Computed values

When CuCoO2 delafossite (temperature: 300) is calculated with r2SCAN+U, the lattice thermal conductivity in its best direction at 300 K by the Boltzmann equation in r2SCAN+U is 121.24 W/(m K), the mean lattice thermal conductivity with one isotope of each element at 300 K by the Boltzmann equation in r2SCAN+U is 121.82 W/(m K), the share of the heat-carrying phonons' scattering that is by four-phonon collisions at 300 K by the Boltzmann equation in r2SCAN+U is 11.5 %, the free path beyond which half of the heat is carried at 300 K by the Boltzmann equation in r2SCAN+U is 143.3 nm, the lattice thermal conductivity along a at 300 K by the Boltzmann equation in r2SCAN+U is 121.24 W/(m K) and the lattice thermal conductivity along b at 300 K by the Boltzmann equation in r2SCAN+U is 121.24 W/(m K).
When AgCu3O2 (space group Cmce) (temperature: 300) is calculated with r2SCAN+U, the lattice thermal conductivity in its best direction at 300 K by the Boltzmann equation in r2SCAN+U is 1.78 W/(m K), the mean lattice thermal conductivity with one isotope of each element at 300 K by the Boltzmann equation in r2SCAN+U is 1.46 W/(m K), the share of the heat-carrying phonons' scattering that is by four-phonon collisions at 300 K by the Boltzmann equation in r2SCAN+U is 20.8 %, the free path beyond which half of the heat is carried at 300 K by the Boltzmann equation in r2SCAN+U is 2.6 nm, the lattice thermal conductivity along a at 300 K by the Boltzmann equation in r2SCAN+U is 1.31 W/(m K) and the lattice thermal conductivity along b at 300 K by the Boltzmann equation in r2SCAN+U is 1.78 W/(m K).
When LiNiO2 (space group C2/m) (temperature: 300) is calculated with r2SCAN+U (remark: without scattering by spins), the lattice thermal conductivity in its best direction at 300 K by the Boltzmann equation in r2SCAN+U is 27.94 W/(m K), the mean lattice thermal conductivity with one isotope of each element at 300 K by the Boltzmann equation in r2SCAN+U is 16.04 W/(m K), the lattice thermal conductivity along a at 300 K by the Boltzmann equation in r2SCAN+U is 13.11 W/(m K), the lattice thermal conductivity along b at 300 K by the Boltzmann equation in r2SCAN+U is 27.94 W/(m K) and the lattice thermal conductivity along c at 300 K by the Boltzmann equation in r2SCAN+U is 6.43 W/(m K).